r²SCAN run on CaLaScCu₆ [P6/mmm] finished: D(E) averaged from about 0.4 eV below to about 0.4 eV above EF = 0.604 states/eV per atom
PBEsol+SOC run on VMnFeMg [P4/nmm] (remark: doubtful) finished: D(E) averaged from about 0.4 eV below to about 0.4 eV above EF = 1.034 states/eV per atom, maximum local spin moment = 2.886 Bohr magnetons, highest atom-resolved orbital moment mL in absolute value = 0.068 Bohr magnetons
MACE-MPA-0+D3(BJ) (machine-learned potential) run on Mg5HgS4Te2 [P3m1] finished: minimum optical phonon frequency ω_min at the Γ point (imaginary modes negative) = 17.75 1/cm
DD-r²SCANH with spin-orbit coupling run on pyrochlore Y2Ge2O7 [Fd-3m] finished: bandgap difference (lowest direct − fundamental, DD-r2SCANH) = 0.09 eV
r²SCAN run on MnPt₄CoNi₃ [Imm2], biaxial ε∥ = +3%, (001) plane finished: cell volume per atom = 13.8 A^3/atom
r²SCAN+rVV10 run on amorphous Si75K25 oxide (remark: a learned potential made the glass; the cells have voids) finished: electronic dielectric constant = 2.11, static permittivity εs = 5.06
r²SCAN+rVV10 run on Y₆Pt₂Te₃Se [C2/m] finished: elastic constant C44 = 38.3 GPa, elastic constant C55 = 38.7 GPa, elastic constant C66 = 33.7 GPa, elastic constant C15 = -14.5 GPa, elastic constant C25 = 13.8 GPa, elastic constant C35 = -1.3 GPa
SCAN run on TaNbPd [P4/mbm], m/n superlattice, m = 1, n = 1 finished: heat of formation = -0.14 eV/atom